- CdCu₃K₂F₁₂ in R3̄m: r²SCAN mean Bader charge (K) 0.94 e, mean Bader charge (Cu) 1.67 e, mean Bader charge (Cd) 1.53 e, mean Bader charge (F) -0.70 e
- C32H20Cu2Mo4N4O17 in P-1: r2SCAN+rVV10 mean Bader charge (N) -1.32 e, mean Bader charge (H) 0.11 e, mean Bader charge (Cu) 1.23 e, mean Bader charge (Mo) 2.79 e, mean Bader charge (C) 0.23 e, mean Bader charge (O) -1.05 e